Computed values

r2SCANh, of the electrons alone, at long wavelengths predicts that lead metasilicate [Pm-3m, no. 221] has a birefringence Δn of 0.000 and an index of refraction of 2.286. As measured, PbSiO3 (alamosite, P2/c) has a size of the birefringence of 0.021 (single crystal, at 589 nm). As measured, PbSiO3 (monoclinic) has a refractive index of 1.961 (at 589 nm, single value).
DFT (r2SCAN) predicts that GeMgRu2 [Cmcm, no. 63] has a real permittivity ε′ at 633 nm of -3.1 and an ε″(633 nm) of 20.
DFT (r2SCAN) predicts that Ag2P2Th [P-3m1, no. 164] has a calculated lowest direct energy gap with spin–orbit effects of 1.52 eV.
DFT (r2SCAN) gives Pt12AlSn3 [P4/mmm] a zz component of the Al electric-field-gradient tensor in its principal axis system of -0.39 ×10²¹ V/m², a ηQ(Al) of 0.00, a magnitude of e²qQ/h at the Al site of 1.39 MHz and a frequency of the uppermost Al NQR line of 0.416 MHz.
DFT (r2SCAN) gives LaNiSn [P-62m, no. 189] a σ_abs/V for a small spherical nanoparticle in water at λ = 400–700 nm of 12 μm²/μm³ and a σ_abs/V for a small spherical nanoparticle in water at λ = 700–1350 nm of 3.8 μm²/μm³.
r2SCAN+rVV10 gives BiAs3Se6 [P21/m] a C46 of 9.2 GPa.
hybrid DFT (HSE06) predicts that Li4MnO6Rh [C2, no. 5] has a max. abs. magnetic moment per Mn atom (within atomic spheres) of 2.65 μ_B, a max. abs. magnetic moment per Rh atom (within atomic spheres) of 0.57 μ_B and a max. abs. magnetic moment per O atom (within atomic spheres) of 0.11 μ_B.
r2SCAN+rVV10 with HSE06 band edges predicts that a magnesium substitutional on antimony in stibnite antimony sulfide [Pnma, no. 62] (Wyckoff 4c, x = 0.35, y = 0.25, z = 0.97, in the chemical potential limit that most favors the defect) (remark: further charges may be stable) has a formation energy (charge +1, Fermi level at VBM) of 0.75 eV and a formation energy (charge -1, Fermi level at VBM) of 1.30 eV.
DFT (r2SCAN) predicts that MgPbS2 [R-3m, no. 166] has an energy separation ΔE to the next valence band of 1.56 eV.
r2SCAN+U predicts that MgMn5Cr(PO4)6 [P1] has a shortest P–O distance of 1.50 Å, a shortest Mn–O distance of 1.84 Å, a shortest Cr–O distance of 1.91 Å and a shortest Mg–O distance of 2.03 Å.
r2SCAN with spin–orbit coupling gives Ge2IrMnY [I-4m2, no. 119] a magnetic anisotropy energy density of 1.94 MJ/m³.
DFT (r2SCAN) predicts that Al8Mg3 [C2/m, no. 12] has an imaginary part of the interband dielectric function at 0.5 eV of 153, an imaginary part of the interband dielectric function at 0.75 eV of 84, an imaginary part of the interband dielectric function at 1 eV of 54, an imaginary part of the interband dielectric function at 1.25 eV of 39, an imaginary part of the interband dielectric function at 1.5 eV of 34 and an imaginary part of the interband dielectric function at 2 eV of 29.
DFT (r2SCAN) gives the (11-20) facet of CaY3 [P-6m2, no. 187] (thickness t = 3.6 Å) an average nearest-neighbour interatomic distance of 3.422 Å, a film thickness (nucleus to nucleus) of 2.133 Å and a separation of the closest pair of atoms of 3.283 Å.
DFT (r2SCAN) gives DyGaPd2 [Pnma, no. 62] a C44 of 34.9 GPa, a C55 of 42.7 GPa and a C66 of 42.1 GPa.
r2SCAN+rVV10 predicts that C8H10Br2N6O2Zn [P-1, no. 2] has an energy separation ΔE to the next valence band of 0.00 eV.
DFT (r2SCAN) predicts that Al2CrGaS6 [C2/c, no. 15] has a conduction-band density-of-states effective mass of 2.4 m₀, an effective density of states for electrons at T = 300 K of 9.5e+19 cm⁻³, an E(next same-spin CB) − E(lowest CB) of 0.08 eV, a spin splitting between the conduction band edges of 0.03 eV, a hole effective mass mh* of 1.6 m₀ and a valence-band density-of-states effective mass of 1.7 m₀.
DFT (r2SCAN) predicts that B2HfRh5Sc2 [P4/mbm, no. 127] has a zz component of the Sc electric-field-gradient tensor in its principal axis system of 1.07 ×10²¹ V/m², a ηQ(Sc) of 0.51, a magnitude of e²qQ/h at the Sc site of 5.68 MHz, a frequency of the uppermost Sc NQR line of 1.18 MHz, a zz component of the Hf electric-field-gradient tensor in its principal axis system of 1.08 ×10²¹ V/m² and a ηQ(Hf) of 0.00.
DFT (r2SCAN) predicts that Sc4Ru3Al [R-3m] has a σ_abs/V for a small spherical nanoparticle in water at λ = 400–700 nm of 15 μm²/μm³ and a σ_abs/V for a small spherical nanoparticle in water at λ = 700–1350 nm of 6.2 μm²/μm³.
DFT (r2SCAN) predicts that La6O12Pt [R-3, no. 148] has a Bader volume averaged over La sites of 19.0 Å³, a Bader volume averaged over Pt sites of 12.0 Å³ and a Bader volume averaged over O sites of 15.0 Å³.
r2SCAN+rVV10 gives tungsten sulfoselenide [P-6m2, no. 187] an average linear thermal expansion coefficient at 300 K of 7.2 ppm/°C, an average linear CTE (300–1000 K) of 7.7 ppm/°C, a direction-averaged linear thermal expansivity at 300 K from a full quasi-harmonic calculation of 7.6 ppm/°C, a mean Gruneisen coefficient γ(300 K) of 0.45, a thermal pressure slope αV·KT at 300 K of 0.85 MPa/K and a ZPE-induced relative change in equilibrium volume of 0.31 % of volume.
r2SCAN+rVV10 predicts that Bi2VY6 [P-62m, no. 189] has an absolute value of the spin moment μS at the V site (SOC included) of 2.66 μ_B and a net spin moment with SOC of 0.16 μB per formula unit.
DFT (r2SCAN) gives Ca3Mg3Zn8 [Immm, no. 71] a ħω_p (intraband, unscreened) of 4.60 eV, a minimum unscreened ħω_p over polarizations of 4.02 eV, a first (lowest) plasmon energy of 11.25 eV, a localised surface plasmon Q factor (−ε1/ε2) for 633 nm light of 1.2, a percentage of solar radiation absorbed by an opaque slab of 26 % and a daylight transmission at 10 nm thickness of 28 %.
DFT (PBEsol) predicts that the (10-10) facet of Ge2Pd3SiTi3 [P-62m, no. 189] (thickness t = 11.3 Å) has a surface energy of 2.24 J/m2.
r2SCAN+rVV10 gives alpha-strontium bromide a largest phonon frequency in the Brillouin zone of 185 cm⁻¹, a frequency of the uppermost LO branch as q → 0 of 185 cm⁻¹, an arithmetic mean of the phonon frequencies of 99 cm⁻¹, a Debye temperature θD from the average phonon frequency of 189 K, a widest gap in the phonon density of states of 0 cm⁻¹ and a phonon zero-point energy EZP of 18.3 meV atom⁻¹.